{"formula": "tetragonal Rb2K4O (rubidium potassium oxide)", "sg": "I4/mmm", "case": "(101)-oriented surface", "xc": "DFT (r2SCAN)", "surface energy γ [J m-2]": 0.1}
{"formula": "Ta4Re4C", "sg": "P4/mmm", "case": "(001) surface", "xc": "DFT (r2SCAN)", "surface energy γ [J m-2]": 2.7}
{"formula": "hexagonal Mg2Fe3SbO9", "sg": "P63/mcm", "case": "(11-20)-oriented surface", "xc": "r2SCAN+U", "surface energy γ [J m-2]": 1.4}
{"formula": "monoclinic ordered In0.75Al0.25Sb", "sg": "C2/m", "case": "(100)-oriented surface, 21.0 Å film", "xc": "DFT (r2SCAN)", "surface energy γ [J m-2]": 0.5}
{"formula": "Zr2W3Si", "sg": "P4332", "case": "(211) surface", "xc": "DFT (r2SCAN)", "surface energy γ [J m-2]": 2.6}
{"formula": "tetragonal Li2Ag8Pb5Mg5S20", "sg": "I-4", "case": "(110)-oriented surface", "xc": "r2SCAN+rVV10", "surface energy γ [J m-2]": 0.6}
{"formula": "orthorhombic ordered Sc0.25Ga0.75N", "sg": "Pmn21", "case": "(210)-oriented surface", "xc": "DFT (r2SCAN)", "surface energy γ [J m-2]": 1.7}
{"formula": "rhombohedral Ca3YO4 (calcium yttrium oxide)", "sg": "R-3m", "case": "(01-18)-oriented surface", "xc": "DFT (r2SCAN)", "surface energy γ [J m-2]": 0.7}
{"formula": "monoclinic GdAg11AlAs3Se16", "sg": "Pm", "case": "(10-1)-oriented surface", "xc": "r2SCAN+rVV10", "remark": "perhaps lowered by a distortion", "surface energy γ [J m-2]": 0.3}
{"formula": "tetragonal Sc-Mg-Ru-Sn compound Sc8MgRu12Sn3", "sg": "I4/mmm", "case": "(100)-oriented surface", "xc": "DFT (r2SCAN)", "surface energy γ [J m-2]": 2.1}
{"formula": "Ba2Ru3O9", "sg": "I23", "case": "(100) surface", "xc": "DFT (r2SCAN)", "surface energy γ [J m-2]": 1.0}
{"formula": "orthorhombic Cr2VBO6", "sg": "Pnma", "case": "(110)-oriented surface", "xc": "DFT (r2SCAN)", "surface energy γ [J m-2]": 1.8}
{"formula": "SrScAs", "sg": "P4/nmm", "case": "(100) surface, 19.1 Å film", "xc": "DFT-PBEsol", "surface energy γ [J m-2]": 0.9}
{"formula": "tetragonal AgBiF4 (silver bismuth fluoride)", "sg": "I41/amd", "case": "(213)-oriented surface", "xc": "DFT (r2SCAN)", "surface energy γ [J m-2]": 0.4}
{"formula": "triclinic TaMo2Te4 (tantalum molybdenum telluride)", "sg": "P-1", "case": "(100)-oriented surface", "xc": "DFT (r2SCAN)", "surface energy γ [J m-2]": 0.2}
{"formula": "tetragonal Os4Ga2Al2Ge3 (osmium gallium aluminum germanide)", "sg": "P-4c2", "case": "(001)-oriented surface", "xc": "DFT (r2SCAN)", "surface energy γ [J m-2]": 2.2}
{"formula": "PtPd2Ag6", "sg": "C2/m", "case": "(100) surface, 12.7 Å film", "xc": "EAM (force field)", "surface energy γ [J m-2]": 1.3}
{"formula": "orthorhombic CuCdVO4 (copper cadmium vanadium oxide)", "sg": "Cmcm", "case": "(111)-oriented surface, outermost layer a half-occupied layer of Cd, subsurface O", "xc": "DFT (r2SCAN)", "surface energy γ [J m-2]": 0.7}
{"formula": "tetragonal ScCoC2 (scandium cobalt carbide)", "sg": "P4/nmm", "case": "(100)-oriented surface, 11.6 Å film", "xc": "hybrid DFT (HSE06)", "remark": "doubtful: it includes the strain energy of another functional's geometry", "surface energy γ [J m-2]": 2.3}
{"formula": "BaTaO3", "sg": "Pm-3m", "case": "(310) surface", "xc": "DFT (r2SCAN)", "surface energy γ [J m-2]": 1.2}
{"formula": "AgCu2PS4", "sg": "I-42m", "case": "(001) surface, ending in half a plane of Cu over 2 S", "xc": "DFT (r2SCAN)", "surface energy γ [J m-2]": 0.4}
{"formula": "monoclinic MgNi14In4SbN4", "sg": "P21/m", "case": "(100)-oriented surface, no spin", "xc": "DFT (r2SCAN)", "surface energy γ [J m-2]": 1.0}
{"formula": "cubic Sc2Ti2O7 (scandium titanium oxide)", "sg": "Fd-3m", "case": "(110)-oriented surface", "xc": "DFT (r2SCAN)", "remark": "perhaps lowered by a distortion", "surface energy γ [J m-2]": 1.0}
{"formula": "cubic Er3Ni6Si2 (erbium nickel silicide)", "sg": "Im-3m", "case": "(310)-oriented surface, no spin", "xc": "DFT (r2SCAN)", "surface energy γ [J m-2]": 1.9}